Simulation summary

With r²SCAN, we obtain for PtAu intermetallic (R-3m, #166) an energy above the hull (EAH) of 30 meV atom⁻¹, an E_coh per atom of 4.52 eV/atom, a N(EF) of 0.82 per eV per atom, a Sommerfeld parameter γ from the bare DOS at EF of 3.86 mJ/(mol K²), a ρ_calc of 19.94 g/cc and a ΔEf with SOC of 0.022 eV/atom.
With r²SCAN, we obtain for Zr4RhPd intermetallic (P4/mcc, #124) an energy above the hull (EAH) of 10 meV atom⁻¹, an E_coh per atom of 5.92 eV/atom, a N(EF) of 1.20 per eV per atom, a Sommerfeld parameter γ from the bare DOS at EF of 16.98 mJ/(mol K²) and a ρ_calc of 7.95 g/cc.
Calculations on ScSn2 intermetallic (Cmcm, #63) with r²SCAN yield an energy above the hull (EAH) of 0.0 meV atom⁻¹, an E_coh per atom of 3.99 eV/atom, a N(EF) of 0.42 per eV per atom, a Sommerfeld parameter γ from the bare DOS at EF of 2.94 mJ/(mol K²), a ρ_calc of 6.62 g/cc and a ΔEf with SOC of -0.472 eV/atom.
With r2SCAN+rVV10, we obtain for amorphous Si48H28C18N6 at 1.951 g/cm³ (remark: a learned potential made the glass; the alloy has partly unmixed) a vibrational contribution to the entropy at room temperature of 1.61 k_B per atom and a ZPE of 133 meV atom⁻¹.
With r²SCAN, we obtain for Ba6RhPt2 intermetallic (Pnnm, #58) an energy above the hull (EAH) of 15 meV atom⁻¹, an E_coh per atom of 3.77 eV/atom, a N(EF) of 0.60 per eV per atom, a Sommerfeld parameter γ from the bare DOS at EF of 12.69 mJ/(mol K²), a ρ_calc of 5.62 g/cc and a ΔEf with SOC of -0.506 eV/atom.
Calculations on Pd4In3 (I4/mmm) (on the lattice of Ag4In3) with PBEsol+DMFT yield a γ of 6.804 mJ/(mol K²).
With PBEsol+DMFT, we obtain for Hf3Zr2VN6 (P3m1) (+2% biaxial strain in the (0001) plane, other dimensions held) a γ of 43.57 mJ/(mol K²).
Calculations on TiCoPtAl (I-4m2) with PBEsol+DMFT yield a γ of 5.272 mJ/(mol K²).
Calculations on Hf2Co2Ni intermetallic (Immm, #71) with r²SCAN yield an energy above the hull (EAH) of 158 meV atom⁻¹, an E_coh per atom of 5.62 eV/atom, a N(EF) of 0.75 per eV per atom, a Sommerfeld parameter γ from the bare DOS at EF of 8.85 mJ/(mol K²), a ρ_calc of 12.05 g/cc and a ΔEf with SOC of -0.261 eV/atom.
Calculations on Ta6Mo5Zn intermetallic (Immm, #71) with r²SCAN yield an energy above the hull (EAH) of 44 meV atom⁻¹, an E_coh per atom of 6.59 eV/atom, a N(EF) of 0.63 per eV per atom, a Sommerfeld parameter γ from the bare DOS at EF of 18.0 mJ/(mol K²), a ρ_calc of 13.62 g/cc and a ΔEf with SOC of -0.154 eV/atom.
Calculations on Sr3Pd3Al intermetallic (C2/m, #12) with r²SCAN yield an energy above the hull (EAH) of 28 meV atom⁻¹, an E_coh per atom of 3.68 eV/atom, a N(EF) of 0.46 per eV per atom, a Sommerfeld parameter γ from the bare DOS at EF of 7.56 mJ/(mol K²) and a ρ_calc of 5.61 g/cc.
Calculations on dicobalt silicide (Co2Si) (Fm-3m, #225) with PBEsol+DMFT yield a γ of 16.962 mJ/(mol K²).